Simulation summary

Compound  Symmetry  Theory  Result
triclinic Al11O15N  P1  DFT (r2SCAN)  density of states effective mass for electrons 0.40 m_0; 300 K effective density of conduction-band states N_C 6.3e+18 per cm³; energy difference between the first and second conduction bands 1.72 eV; valence-band hole effective mass 3.4 m_0; hole DOS mass m_dh 7.5 m_0; N_V (300 K) 5.2e+20 per cm³
orthorhombic AuV2O6  Ibam  r2SCAN+U  density of states effective mass for electrons 9.3 m_0; 300 K effective density of conduction-band states N_C 7.1e+20 per cm³; E(next same-spin CB) − E(lowest CB) 0.42 eV; valence-band hole effective mass 5.6 m_0; hole DOS mass m_dh 9.2 m_0; N_V (300 K) 7e+20 per cm³
monoclinic Cs3TmBi2Se6  C2/m  r2SCAN+rVV10  density of states effective mass for electrons 0.69 m_0; 300 K effective density of conduction-band states N_C 1.4e+19 per cm³; energy difference between the first and second conduction bands 0.92 eV; valence-band hole effective mass 0.91 m_0; hole DOS mass m_dh 3.2 m_0; N_V (300 K) 1.4e+20 per cm³
monoclinic KSmPdO3  C2/m  DFT (r2SCAN)  density of states effective mass for electrons 3.2 m_0; 300 K effective density of conduction-band states N_C 1.4e+20 per cm³; energy difference between the first and second conduction bands 0.11 eV; valence-band hole effective mass 2.6 m_0; hole DOS mass m_dh 12 m_0; N_V (300 K) 1e+21 per cm³
Cs3Pm(PO4)2  P-3m1  DFT (r2SCAN)  density of states effective mass for electrons 0.68 m_0; 300 K effective density of conduction-band states N_C 1.4e+19 per cm³; energy difference between the first and second conduction bands 0.43 eV; valence-band hole effective mass 7.6 m_0; hole DOS mass m_dh 15 m_0; N_V (300 K) 1.4e+21 per cm³
trigonal CsIrPbH6  P3m1  DFT (r2SCAN)  density of states effective mass for electrons 2.7 m_0; 300 K effective density of conduction-band states N_C 1.1e+20 per cm³; energy difference between the first and second conduction bands 1.66 eV; valence-band hole effective mass 4.1 m_0; hole DOS mass m_dh 12 m_0; N_V (300 K) 1.1e+21 per cm³
triclinic RaAuF6  P-1  DFT (r2SCAN)  density of states effective mass for electrons 21 m_0; 300 K effective density of conduction-band states N_C 2.5e+21 per cm³; E(next same-spin CB) − E(lowest CB) 0.00 eV; valence-band hole effective mass 44 m_0; hole DOS mass m_dh 23 m_0; N_V (300 K) 2.7e+21 per cm³
monoclinic BaSr2UO6  Pc  DFT (r2SCAN)  density of states effective mass for electrons 34 m_0; 300 K effective density of conduction-band states N_C 4.9e+21 per cm³; energy difference between the first and second conduction bands 0.00 eV; valence-band hole effective mass 4.0 m_0; hole DOS mass m_dh 6.7 m_0; N_V (300 K) 4.3e+20 per cm³
rhombohedral Ba2EuTaO6  R-3  DFT (r2SCAN)  density of states effective mass for electrons 4.3 m_0; 300 K effective density of conduction-band states N_C 2.3e+20 per cm³; E(next same-spin CB) − E(lowest CB) 3.21 eV; absolute energy difference between the majority- and minority-spin conduction band edges 3.05 eV; valence-band hole effective mass 2.7 m_0; hole DOS mass m_dh 3.4 m_0
monoclinic K3NdSm2S6  C2/m  r2SCAN+rVV10  density of states effective mass for electrons 1.4 m_0; 300 K effective density of conduction-band states N_C 4e+19 per cm³; energy difference between the first and second conduction bands 0.46 eV; valence-band hole effective mass 0.94 m_0; hole DOS mass m_dh 1.7 m_0; N_V (300 K) 5.6e+19 per cm³
Bi2OSe2  P4/nmm  r2SCAN+rVV10  density of states effective mass for electrons 1.3 m_0; 300 K effective density of conduction-band states N_C 3.7e+19 per cm³; energy difference between the first and second conduction bands 0.00 eV; valence-band hole effective mass 0.21 m_0; hole DOS mass m_dh 1.1 m_0; N_V (300 K) 3e+19 per cm³
monoclinic SrLaMnNbO6  Pc  r2SCAN+U  density of states effective mass for electrons 3.7 m_0; 300 K effective density of conduction-band states N_C 1.8e+20 per cm³; E(next same-spin CB) − E(lowest CB) 0.01 eV; valence-band hole effective mass 7.1 m_0; hole DOS mass m_dh 9.4 m_0; N_V (300 K) 7.2e+20 per cm³